Calculated properties

Calculations on cerium oxytelluride (Ce2O2Te) (P-3m1, No. 164) with DFT-PBEsol yield a lowest optical phonon at the zone centre (negative if imaginary) of 106.0 cm⁻¹.

Calculations on SnGe3Si6 (R3m, No. 160) with DFT-PBEsol yield a lowest optical phonon at the zone centre (negative if imaginary) of 46.61 cm⁻¹.

With MACE-MPA-0 (machine-learned potential), we obtain for Ca2Pd3Sb (R-3m, No. 166) a lowest optical phonon at the zone centre (negative if imaginary) of 61.87 cm⁻¹.

With DFT-PBEsol, we obtain for TaRh2Ga (I4/mmm, No. 139) a lowest optical phonon at the zone centre (negative if imaginary) of 126.7 cm⁻¹, a resistivity from phonons at 300 K (in the basal plane) of 72.05 μΩ cm, a resistivity from phonons at 300 K (along c) of 14.37 μΩ cm, an electron-phonon coupling constant λ of 0.284 and an electrons' mean free path at 300 K of 9.242 nm.

With DFT-r2SCAN, we obtain for Hf2Ge (I4/mcm, No. 140) (+1.5% [001]/[110] shear strain) a lowest optical phonon at the zone centre (negative if imaginary) of 93.04 cm⁻¹.

Calculations on Cd5HgSe3Te3 (P3m1, No. 156) with SevenNet-l3i5 (machine-learned potential) yield a lowest optical phonon at the zone centre (negative if imaginary) of 16.97 cm⁻¹.

Calculations on Ba2InO3F (P4/nmm, No. 129) with SevenNet-0 (machine-learned potential) yield a lowest optical phonon at the zone centre (negative if imaginary) of 35.03 cm⁻¹.

Calculations on ScSeF (C2/m, No. 12) (+2.25% biaxial strain in (001), no Poisson relaxation) with rVV10 yield a lowest optical phonon at the zone centre (negative if imaginary) of 81.85 cm⁻¹.